First-principles data

* Ir₄Zr₃Li (I4/mmm, No. 139): r2SCAN imaginary part of the dielectric constant due to interband transitions at 3 eV 15, imaginary part of the dielectric constant due to interband transitions at 5 eV 15
* Ag₂YBa (P4/mmm, No. 123): r2SCAN volume 28.3 A^3/atom
* V₄Sc₂Si₅ (Ibam, No. 72): r2SCAN magnetization M 0.00 Bohr magnetons per atom
* Mg2ZnSeTe2 (I-4m2): r2SCAN ΔHf -1.01 eV per atom
* La4GaSn3 (Pmm2): r2SCAN absolute value of the spin moment μS at the La site (SOC included) 0.16 μB
* ordered ZnSe₀.₅S₀.₅ (P-4m2, No. 115), vacant Zn site: r²SCAN with HSE06 band edges zero-phonon energy for electron capture at a centre of charge -1 1.48 eV, reorganisation energy λ for electron capture by a centre of charge -1 0.34 eV, mean phonon energy of the q → q − 1 electron-capture transition with q = -1 22 meV, lower limit on the Huang–Rhys factor for electron capture by a center of charge -1 15.2, classical barrier for nonradiative electron capture in the -1 charge state 0.98 eV, peak emission energy Eem for electron capture at charge -1 (if radiative) 1.15 eV
* rock-salt cesium hydride (111) surface (Fm-3m, No. 225), top layer a half-occupied layer of H, then Cs, from the bulk band edges: r²SCAN+rVV10 E_vac − E_CBM 1.74 eV
* α-Al2S3 (P61): HSE06 calculated band gap Eg 4.11 eV; vs lab value: band gap 4.1 eV
* C₂₄H₂₆N₂O₁₄Zn₂ (P-1, No. 2): r²SCAN+SOC r²SCAN bandgap including SOC 1.63 eV
* alpha-boron (R-3m, No. 166): HSE06 calculated minimum direct energy gap 2.50 eV, bandgap calculated with spin–orbit coupling (SOC) 2.09 eV; vs lab value: B (amorphous): smallest direct gap 2.08 eV (298 K, onset of direct absorption, tentative assignment, 0.37 um film, optical absorption); B (phase not stated): band gap 1.55 eV (298 K)
* 1T-vanadium ditelluride (P-3m1, No. 164), AFM stacking of FM (0001) layers: rev-vdW-DF2 magnetization M 0.00 Bohr magnetons per atom
* Hf2ZrWN4 (Pmm2): PBEsol density of states within about 0.2 eV of the Fermi energy 0.359 states/eV per atom, GH 168.0 GPa, E_VRH 424.8 GPa, ν_VRH 0.264, longitudinal sound velocity vl (polycrystalline) 6.365 km/s, polycrystalline transverse sound velocity 3.603 km/s